DFT results

Task: estimate the r2SCAN result for Al3B3N5Sb [Amm2].
Answer: cell volume V (Z = 2) 325.5 Å³

Q: What does r2SCAN give for Pt₂AuAl [P4/mbm]?
A: The cell volume V is 122.4 Å³, the number of atoms in the cell is 8 and the volume per atom is 15.30 Å³.

Q: What does r2SCAN give for Rb2GeF6 [Fdd2]?
A: The cell volume V (72 atoms) is 1385 Å³.

Q: What does WC give for WPtNi [I4mm]?
A: The cell volume V is 82.28 Å³ and the number of atoms in the cell is 6.

Q: What does r²SCAN+rVV10 give for NaScTe₂ [R3̄m]?
A: The cell volume V (hexagonal axes, 12 atoms) is 341.2 Å³ and the volume per atom is 28.43 Å³.

Q: What does PBEsol give for In₂Al₆As₆BiSb [Cm]?
A: The cell volume V is 832.5 Å³, the number of formula units Z is 2 and the volume per atom is 26.02 Å³.

Q: What does vdW-DF2 give for Ge₂BiSb₃Te₈ [Cm]?
A: The cell volume V is 1071 Å³ and the number of formula units Z is 2.

Q: What does r2SCAN give for TiVC₂ [P4/mmm]?
A: The cell volume V is 37.90 Å³, the number of atoms in the cell is 4 and the volume per atom is 9.476 Å³.

Q: What does MACE-MPA-0 (machine-learned potential) give for Sc₃Al₂Ga₂N₇ [R3m]?
A: The cell volume V (hexagonal axes) is 425.0 Å³ and the number of atoms in the cell is 42.

Q: What does LDA give for NaO₂Cl [C2/c]?
A: The cell volume V (16 atoms) is 218.9 Å³ and the volume per atom is 13.68 Å³.

Q: What does PBEsol give for α-cristobalite silicon dioxide [P4₃2₁2]?
A: The cell volume V (12 atoms) is 179.3 Å³.

Q: What does r2SCAN give for HfTa₂Ge₂Si₄ [C222]?
A: The cell volume V is 277.2 Å³ and the number of formula units Z is 2.

Q: What does SevenNet-l3i5 (machine-learned potential) give for Ti₄CuAl₃ [P3m1]?
A: The cell volume V is 130.7 Å³, the number of atoms in the cell is 8 and the volume per atom is 16.33 Å³.

Q: What does r²SCAN+rVV10 give for Sr₂Cr₃As₂O₂ [I4/mmm]?
A: The cell volume V is 300.6 Å³ and the number of atoms in the cell is 18.

Q: What does PET-MAD-S 1.6+D3(BJ) (machine-learned potential) give for KLiClI [R3m]?
A: The cell volume V (hexagonal axes) is 335.2 Å³ and the number of atoms in the cell is 12.

Task: estimate the r²SCAN+rVV10 result for RbAsS2 [C2/c].
Answer: cell volume V 2885 Å³, number of formula units Z 24 and volume per atom 30.05 Å³